Calculated properties

Within r2SCAN meta-GGA, ZnCrPuO6 (space group P-31c) is found to have a NN Cr–O separation of 1.95 Å, a NN Pu–O separation of 2.02 Å and a NN Zn–O separation of 2.13 Å. monoclinic BiMgS2Cl (space group C2/m) was studied in r2SCAN shifted to the HSE06 gap, where its long-wavelength refractive index equals 2.53, its ion-clamped dielectric constant equals 6.41, its index of refraction at 589 nm equals 2.71, its long-wavelength Δn equals 0.254, its Δn at 589 nm equals 0.337 and its Abbe value equals 11. Within PBE0, orthorhombic ZnSeO3 (space group Pbca) is found to have a calculated E_gap of 6.52 eV. Pd7Zn (space group I4/mmm) was studied in r2SCAN meta-GGA, where its unscreened intraband plasma energy equals 5.34 eV, its smallest eigenvalue of the unscreened plasma frequency tensor equals 4.42 eV, its plasmonic quality factor −ε_1/ε_2 at 633 nm equals 0.71, its solar absorptance α_s (opaque) equals 27 %, its luminous transmittance of a 10 nm thick film equals 23 % and its spectral extent of optical hyperbolicity equals 0.00 eV. hexagonal La5YSn3 (space group P6_3/mcm) was studied in r2SCAN meta-GGA, where its calculated energy gap including spin-orbit interaction equals 0.00 eV. hexagonal MoN2 (space group P6_3/mmc) (uniaxial [11-20] strain of +1.2%) was studied in r2SCAN meta-GGA (remark: without LO-TO splitting), where its highest optical phonon frequency at Γ equals 1124 cm⁻¹. tetragonal Sr2Pt4ZnAl3 (space group P-4m2) was studied in r2SCAN meta-GGA, where its orbital-resolved DOS at E_F for Sr 4d (eV⁻¹ per Sr atom) equals 0.34, its orbital-resolved DOS at E_F for Pt 5d (eV⁻¹ per Pt atom) equals 0.25, its orbital-resolved DOS at E_F for Zn 3d (eV⁻¹ per Zn atom) equals 0.009 and its orbital-resolved DOS at E_F for Al 3p (eV⁻¹ per Al atom) equals 0.46. CaPdAuGa2 (space group I-4m2) (at 2.5 GPa) was studied in r2SCAN meta-GGA, where its volume equals 19.1 Å³/atom.